DFT results

compound; symmetry; system; theory; remark; result
gold bismuth antimonide Au4Bi3Sb; Pm-3m; -; r²SCAN+rVV10; -; "wavelength (dip in reflectance) 650 nm; reflectance (dip in reflectance) 75 %"
CoNi2Zn intermetallic; R-3m; (10-10)-oriented surface, 5.8-Å-thick slab; HSE06; doubtful: it includes the strain energy of another functional's geometry; surface energy 1.24 J/m2
Mg6IrPd5 intermetallic; Cmmm; 193Ir Mössbauer spectrum; r2SCAN; -; isomer shift against Ir metal (Ir) -0.14 mm/s
V2Pd intermetallic; P4/nmm; -; r2SCAN; -; volume 13.8 Å³/atom
ordered Cd0.75Hg0.25S0.25Te0.75; P3m1; ε = -1.5% along [11-20], all other strain components zero; SOGGA11; -; "energy relative to the unstrained cell 1.875 meV/atom; uniaxial stress, positive in tension -0.763 GPa"
C10H8MnN6O4S2; P-1; -; r²SCAN+rVV10; -; "elastic constant (C11) 26.5 GPa; elastic constant (C12) 14.2 GPa; elastic constant (C13) 14.9 GPa; elastic constant (C22) 25.6 GPa; elastic constant (C23) 14.0 GPa; elastic constant (C33) 31.1 GPa"
LaHPo; P-6m2; Zr atom occupying a La lattice site, under the most favorable growth conditions for the defect; r²SCAN with HSE06 band edges; -; "formation energy with Fermi level at valence band top (charge +1) -0.21 eV; formation energy with Fermi level at valence band top (charge 0) 2.01 eV; formation energy with Fermi level at valence band top (charge -1) 4.56 eV"
PdAu3In2; C2/m; -; r2SCAN; -; "mean Bader basin volume (Pd) 19.5 Å³; mean Bader basin volume (Au) 19.8 Å³; mean Bader basin volume (In) 17.1 Å³"